Crystal; Symmetry; Method; Enthalpy of formation [eV per atom]
MgHgSe₂; #12; r²SCAN+rVV10; -0.79
CaZnMn₃Si₅O₁₅; #2; r²SCAN+U; -2.82
Pt2CuSn4; R-3m; DFT (r2SCAN); -0.36
BaMgSnAs₂; #36; r²SCAN+rVV10; -0.85